crystal  space group  case  functional  remark  result
NaSCN  Pnma  electrons  HSE06 with spin–orbit coupling  -  thermopower at 600 K for a doping level of 1e+18 cm⁻³ -743 uV/K; thermopower at 600 K for a doping level of 1e+19 cm⁻³ -545 uV/K; thermopower at 600 K for a doping level of 1e+20 cm⁻³ -348 uV/K; thermopower at 600 K for a doping level of 1e+21 cm⁻³ -164 uV/K
IrP3O9  P-1  holes  HSE06 with spin–orbit coupling  The holes are so heavy that they may hop rather than move in bands, which the calculation assumes  thermopower at 600 K for a doping level of 1e+18 cm⁻³ 766 uV/K; thermopower at 600 K for a doping level of 1e+19 cm⁻³ 567 uV/K; thermopower at 600 K for a doping level of 1e+20 cm⁻³ 368 uV/K; thermopower at 600 K for a doping level of 1e+21 cm⁻³ 165 uV/K
CLa<sub>2</sub>O<sub>5</sub>  C2/c  electrons  HSE06 with spin–orbit coupling  -  thermopower at 600 K for a doping level of 1e+18 cm⁻³ -667 uV/K; thermopower at 600 K for a doping level of 1e+19 cm⁻³ -469 uV/K; thermopower at 600 K for a doping level of 1e+20 cm⁻³ -274 uV/K; thermopower at 600 K for a doping level of 1e+21 cm⁻³ -99 uV/K
K2B6H6  Fm-3m  electrons  r²SCAN with spin–orbit coupling  -  thermopower at 600 K for a doping level of 1e+18 cm⁻³ -721 uV/K; thermopower at 600 K for a doping level of 1e+19 cm⁻³ -523 uV/K; thermopower at 600 K for a doping level of 1e+20 cm⁻³ -329 uV/K; thermopower at 600 K for a doping level of 1e+21 cm⁻³ -167 uV/K
CaSb<sub>4</sub>Te<sub>7</sub>  P-3m1  holes  HSE06 with spin–orbit coupling  -  thermopower at 600 K for a doping level of 1e+19 cm⁻³ 226 uV/K; thermopower at 600 K for a doping level of 1e+20 cm⁻³ 128 uV/K; thermopower at 600 K for a doping level of 1e+21 cm⁻³ 33 uV/K
Hf<sub>3</sub>O<sub>8</sub>Sn  P2  electrons  r²SCAN with spin–orbit coupling  -  thermopower at 600 K for a doping level of 1e+18 cm⁻³ -609 uV/K; thermopower at 600 K for a doping level of 1e+19 cm⁻³ -412 uV/K; thermopower at 600 K for a doping level of 1e+20 cm⁻³ -222 uV/K; thermopower at 600 K for a doping level of 1e+21 cm⁻³ -86 uV/K
LiErO2  P21/c  holes  hybrid DFT (HSE06)  -  thermopower at 600 K for a doping level of 1e+18 cm⁻³ 810 uV/K; thermopower at 600 K for a doping level of 1e+19 cm⁻³ 611 uV/K; thermopower at 600 K for a doping level of 1e+20 cm⁻³ 413 uV/K; thermopower at 600 K for a doping level of 1e+21 cm⁻³ 216 uV/K
CaVF7  P21/m  holes  r²SCAN with spin–orbit coupling  The holes are so heavy that they may hop rather than move in bands, which the calculation assumes  thermopower at 600 K for a doping level of 1e+18 cm⁻³ 844 uV/K; thermopower at 600 K for a doping level of 1e+19 cm⁻³ 646 uV/K; thermopower at 600 K for a doping level of 1e+20 cm⁻³ 447 uV/K; thermopower at 600 K for a doping level of 1e+21 cm⁻³ 250 uV/K
Bi<sub>4</sub>S<sub>3</sub>Se<sub>3</sub>  Pmc2<sub>1</sub>  holes  HSE06 with spin–orbit coupling  -  thermopower at 600 K for a doping level of 1e+18 cm⁻³ 614 uV/K; thermopower at 600 K for a doping level of 1e+19 cm⁻³ 416 uV/K; thermopower at 600 K for a doping level of 1e+20 cm⁻³ 227 uV/K; thermopower at 600 K for a doping level of 1e+21 cm⁻³ 95 uV/K